DFT results

Q: What does hybrid DFT (HSE06) give for a N dopant on an O site in scheelite HfGeO4 (remark: further charges may be stable)?
A: The ZPL (e⁻ capture at q = 0) is 3.92 eV, the E_rel (e⁻ capture at q = 0) is 1.47 eV, the mean energy of the phonons coupled to electron capture by a center of charge 0 is 53 meV, the lower bound on the HR factor for electron capture at charge 0 is 27.6, the classical electron capture barrier ΔEb (initial charge 0) is 1.02 eV and the emission peak energy for radiative electron capture in charge state 0 is 2.45 eV.

Q: What does r²SCAN+rVV10 with HSE06 band edges give for a Se dopant on a Br site in KInBr3 (P-3) (site 6g at 0.09 0.39 0.12)?
A: The ZPL (e⁻ capture at q = 0) is 1.52 eV, the E_rel (e⁻ capture at q = 0) is 0.71 eV, the mean energy of the phonons coupled to electron capture by a center of charge 0 is 15 meV, the lower bound on the HR factor for electron capture at charge 0 is 46.1, the classical electron capture barrier ΔEb (initial charge 0) is 0.23 eV and the emission peak energy for radiative electron capture in charge state 0 is 0.81 eV.

Task: estimate the r²SCAN with HSE06 band edges result for a Li vacancy in Li2O (Fm-3m) (remark: further charges may be stable).
Answer: ZPL (e⁻ capture at q = 0) 5.05 eV, E_rel (e⁻ capture at q = 0) 1.17 eV, mean energy of the phonons coupled to electron capture by a center of charge 0 75 meV, classical electron capture barrier ΔEb (initial charge 0) 3.21 eV and emission peak energy for radiative electron capture in charge state 0 3.88 eV

Q: What does r²SCAN+rVV10 with HSE06 band edges give for a F dopant on a Se site in Nb2Se9 (P-1) (site 2i at 0.23 0.43 0.09) (remark: further charges may be stable)?
A: The ZPL (e⁻ capture at q = 0) is 0.88 eV, the E_rel (e⁻ capture at q = 0) is 0.22 eV, the mean energy of the phonons coupled to electron capture by a center of charge 0 is 26 meV and the emission peak energy for radiative electron capture in charge state 0 is 0.66 eV.

Task: estimate the r²SCAN with HSE06 band edges result for an O vacancy in Li3NbO4 (P2/c) (site 4g at 0.26 0.14 0.02).
Answer: zero-phonon line energy E_ZPL for capture of a hole by the defect with charge +1 3.82 eV, reorganization energy for hole capture by the q = +1 defect 1.39 eV, mean energy of the phonons coupled to hole capture by a centre of charge +1 65 meV, lower-bound Huang-Rhys factor for capture of a hole by the defect with charge +1 21.3, classical nonradiative hole-trapping barrier (defect charge +1 before capture) 1.06 eV and free-to-bound emission peak (radiative hole capture, initial q = +1) 2.43 eV

Task: estimate the r²SCAN with HSE06 band edges result for a N dopant on an O site in BaGeSi3O9 (P-6c2) (site 6k at 0.41 0.26 0.25).
Answer: ZPL (e⁻ capture at q = 0) 3.63 eV, E_rel (e⁻ capture at q = 0) 1.39 eV, mean energy of the phonons coupled to electron capture by a center of charge 0 85 meV, lower bound on the HR factor for electron capture at charge 0 16.4, classical electron capture barrier ΔEb (initial charge 0) 0.91 eV and emission peak energy for radiative electron capture in charge state 0 2.24 eV

Task: estimate the r²SCAN with HSE06 band edges result for an Ag vacancy in Ag2Mo2O7 (P-1) (site 2i at 0.21 0.21 0.23) (remark: further charges may be stable).
Answer: ZPL (e⁻ capture at q = 0) 2.53 eV, E_rel (e⁻ capture at q = 0) 0.63 eV, mean energy of the phonons coupled to electron capture by a center of charge 0 57 meV, classical electron capture barrier ΔEb (initial charge 0) 1.43 eV, emission peak energy for radiative electron capture in charge state 0 1.90 eV and full width at half maximum of the emission band at 300 K for electron capture at charge 0 0.50 eV

Q: What does hybrid DFT (HSE06) give for Mg in an interstitial position in monoclinic ZrO2 (P21/c) (remark: further charges may be stable)?
A: The zero-phonon line energy E_ZPL for capture of a hole by the defect with charge +1 is 4.72 eV, the reorganization energy for hole capture by the q = +1 defect is 0.91 eV, the mean energy of the phonons coupled to hole capture by a centre of charge +1 is 69 meV, the lower-bound Huang-Rhys factor for capture of a hole by the defect with charge +1 is 13.1, the classical nonradiative hole-trapping barrier (defect charge +1 before capture) is 4.01 eV and the free-to-bound emission peak (radiative hole capture, initial q = +1) is 3.82 eV.